Simulation summary

Compound & Space group & Functional & Result \\
\hline
orthorhombic PbAlO$_4$B & Pnma & SCAN & cell volume V (Z = 4) 320.9 Å³; volume per atom 11.46 Å³ \\
monoclinic Nb$_6$Si$_2$BC & C2/m & r²SCAN & volume of the unit cell (Z = 2) 292.8 Å³ \\
monoclinic Na$_2$Si$_2$O$_3$Se$_2$ & C2 & r²SCAN & conventional cell volume (18 atoms) 371.2 Å³ \\
orthorhombic MnThP & Pnma & r²SCAN & cell volume 238.4 Å³; number of formula units Z 4 \\
cubic BiAg$_3$Se$_4$ & P$\bar{4}$3m & SG4 & unit cell volume (Z = 1) 218.5 Å³ \\
orthorhombic TiHfPb$_2$O$_6$ & Pmm2 & GGA-PBE & conventional cell volume 138.6 Å³; number of formula units Z 1 \\
tetragonal SnBaRb$_2$Te$_4$ & I$\bar{4}$2m & r²SCAN+rVV10 & cell volume V (16 atoms) 625.6 Å³; volume per atom 39.10 Å³ \\
monoclinic ordered YSc$_{0.5}$In$_{0.5}$N$_2$ & Cm & PET-OMAD-S+D3(BJ) (machine-learned potential) & volume of the conventional unit cell (16 atoms) 204.5 Å³; volume per atom 12.78 Å³ \\
monoclinic V$_2$MgSe$_4$ & C2/m & GGA-PBEsol & unit cell volume 259.3 Å³; number of formula units Z 2 \\
trigonal AlFe$_8$V$_3$ & P3m1 & GGA-PBE & unit-cell volume (Z = 1) 143.0 Å³ \\
Pb2SeTe & Imma & GGA-PBEsol & volume of the conventional unit cell (32 atoms) 989.9 Å³ \\
C-type yttrium oxide & - & optB86b-vdW & unit-cell volume 1191 Å³; number of atoms in the cell 80 \\
monoclinic Al$_2$InAs$_3$ & Cc & HSE & conventional cell volume (Z = 4) 588.0 Å³; volume per atom 24.50 Å³ \\
GaI2 & C2 & HSE & volume of the unit cell 555.8 Å³; number of formula units Z 4; volume per atom 46.31 Å³ \\
tetragonal Al$_6$MoZr & P4/mmm & r²SCAN & conventional cell volume 128.2 Å³; number of atoms in the cell 8 \\
Nb3Si & Pmmn & GGA-PBEsol & volume of the unit cell 130.8 Å³; number of atoms in the cell 8 \\